First-principles data

CrMn₄Co₁₀Si₅ (R3̄m) | DFT-r2SCAN | average Bader volume of Cr: 9.2 Å³ | average Bader volume of Mn: 9.5 Å³ | average Bader volume of Co: 11.2 Å³ | average Bader volume of Si: 11.7 Å³
CaAu2Ge2 (I4/mmm) | DFT-r2SCAN | Re εr at 633 nm wavelength: 4.7 | imaginary relative permittivity (2nk) at 633 nm: 9.4
CoRh2Ge4 (C2/m) | DFT-r2SCAN | intraband plasma frequency: 3.35 eV | Fermi-surface rms average of vF: 4.43 ×10⁵ m/s | λ × ρ0: 20.3 ×10⁻¹⁶ Ω m² | lowest Drude plasma frequency: 2.06 eV | maximum plasma frequency: 4.70 eV | product of bulk resistivity and mean free path (ρ0λ) along the optimal axis: 10.9 ×10⁻¹⁶ Ω m²
ordered Sc₀.₅Al₀.₅N (Pmc2₁), Al-on-N antisite defect (AlN), Wyckoff site 2a, x = 0, y = 0.18, z = 0.56 | DD-RSH-CAM (remark: further charges may be stable) | charge-state transition level (-/0) referenced to the VBM: 3.58 eV | charge-state transition level (-/0) under the CBM: 1.12 eV | charge-state transition level (2-/-) referenced to the VBM: 3.94 eV | charge-state transition level (2-/-) under the CBM: 0.76 eV
ordered Hf₀.₅Zr₀.₅O₂ (P1̄), Zr self-interstitial (Zrᵢ) | r2SCAN with HSE06 band edges (remark: further charges may be stable) | zero-phonon line (ZPL) for hole capture at q = +3: 2.79 eV | reorganization energy for hole capture by the q = +3 defect: 0.90 eV | photoluminescence peak energy for radiative recombination of a valence-band hole with the defect in charge state +3: 1.89 eV | free-to-bound emission linewidth at 300 K (hole capture in charge state +3): 0.62 eV
FePSe (P2₁/c), substitutional Pb on the P site (PbP), 1 in every 12 substituted | DFT-HSE06 | computed largest energy gap near the Fermi level: 0.467 eV | computed ε(lowest unoccupied) − ε(highest occupied): 0.000 eV
stannite Cu₂HgSiTe₄ | r2SCAN+rVV10 | bulk modulus: 57 GPa
trigermanium tetranitride (Ge₃N₄) (I4̄3d), (100) face, top layer a half layer of N, then 2 Ge, from the bulk band edges | DFT-r2SCAN | E_vac − E_CBM: 4.1 eV